DFT results

Formula & Space group & Case & Method & Remark & Result & observed \\
\hline
orthorhombic Sc2ZrNbN5 & #63 & no spin & r2SCAN & - & ρ 5.51 g/cc; cohesive energy per atom 6.62 eV atom⁻¹; total DOS at the Fermi energy 0.011 per eV per atom & - \\
Ti6N5 & C2/m & - & r2SCAN & - & ρ 5.23 g/cc; formation energy with respect to competing phases -31 meV atom⁻¹; cohesive energy per atom 6.59 eV atom⁻¹; total DOS at the Fermi energy 0.45 per eV per atom & - \\
hexagonal Ti10In3Sb3 & #189 & - & r2SCAN & - & ρ 6.53 g/cc; formation energy with respect to competing phases 53 meV atom⁻¹; cohesive energy per atom 4.22 eV atom⁻¹; total DOS at the Fermi energy 0.63 per eV per atom & - \\
rhombohedral SbSiTe3 & #148 & - & r2SCAN+D4 & - & ρ 5.40 g/cc; formation energy with respect to competing phases -24 meV atom⁻¹ & - \\
La2CuFeO6 & P21/c & - & r2SCAN+U & - & ρ 6.91 g/cc; formation energy with respect to competing phases -5 meV atom⁻¹ & - \\
cubic LiCa4B3N6 & #229 & - & r2SCAN & - & ρ 2.65 g/cc; formation energy with respect to competing phases -41 meV atom⁻¹; cohesive energy per atom 5.43 eV atom⁻¹ & density = 2.626 g/cm³ (cubic, X-ray density) \\
orthorhombic YScGaN3 & #44 & - & PBEsol & - & ρ 5.771 g/cc; average nearest-neighbor distance ⟨dNN⟩ 2.190 Å; a-axis length 3.195 Å; unit cell dimension b 4.661 Å; unit-cell parameter c 9.492 Å; ⟨dNN⟩ (Ga site, 6-fold coordination) 2.242 Å & - \\
glassy Si39Te61 & - & - & r2SCAN+rVV10 & a learned potential made the glass & mass density 4.296 g/cc; Young's modulus E 21.602 GPa; mean coordination number 2.790; mean nearest-neighbour bond distance 2.519 Å; formation energy per atom 0.027 eV atom⁻¹ & - \\
rhombohedral In3Te4 & #166 & - & r2SCAN+rVV10 & - & ρ 6.55 g/cc; formation energy with respect to competing phases 23 meV atom⁻¹; cohesive energy per atom 2.97 eV atom⁻¹; total DOS at the Fermi energy 0.18 per eV per atom & - \\
glassy As45Se55 & - & - & r2SCAN+rVV10 & a learned potential made the glass & mass density 4.42 g/cc & - \\
tetragonal PbZn3S4 & #121 & - & r2SCAN & - & ρ 4.839 g/cc; average nearest-neighbor distance ⟨dNN⟩ 2.407 Å; a-axis length 5.750 Å; unit-cell parameter c 11.03 Å; average bond length from Zn to its 4 closest atoms 2.365 Å & - \\
glassy (Ta2O5)0.724(TeO2)0.276 & - & - & r2SCAN+rVV10 & a learned potential made the glass & mass density 7.201 g/cc; Young's modulus E 88.491 GPa; average coordination number of the cations 5.337; mean nearest-neighbour bond distance 1.952 Å; formation energy per atom -2.748 eV atom⁻¹ & - \\
glassy (TiO2)0.372(WO3)0.346(Nb2O5)0.154(La2O3)0.128 & - & - & r2SCAN+rVV10 & a learned potential made the glass & mass density 5.330 g/cc; Young's modulus E 71.813 GPa; average coordination number of the cations 5.816; mean nearest-neighbour bond distance 2.071 Å; formation energy per atom -2.972 eV atom⁻¹ & - \\
trigonal SbTe2 & #147 & no spin & r2SCAN+rVV10 & - & ρ 6.15 g/cc; cohesive energy per atom 2.67 eV atom⁻¹ & - \\
GdBiV2O8 & I-4m2 & - & r2SCAN & - & ρ 5.88 g/cc; formation energy with respect to competing phases 2 meV atom⁻¹; cohesive energy per atom 5.88 eV atom⁻¹ & - \\
tetragonal ErNi2P2 & #139 & - & r2SCAN & - & ρ 8.43 g/cc; formation energy with respect to competing phases -5 meV atom⁻¹; total DOS at the Fermi energy 0.29 per eV per atom & - \\